First-principles data

formula & space group & functional & result \\
\hline
trigonal Mn$_{2}$Se$_{3}$ (manganese selenide) & P$\bar{3}$m1, no. 164 & r²SCAN+rVV10 & site moments (Mn) 3.91 μB \\
tetragonal Fe$_{8}$Ni intermetallic & I4/mmm, no. 139 & DFT (r2SCAN) & site moments (Ni) 1.06 μB \\